crystal, space group, functional, bulk modulus [GPa]
Li5ReN4, Pmmn, r²SCAN+rVV10, 78
Y3AuZn2, P4/mmm, r2SCAN meta-GGA, 73
Mo3Rh, Pm-3n, PET-MAD-S 1.6 (machine-learned potential), 206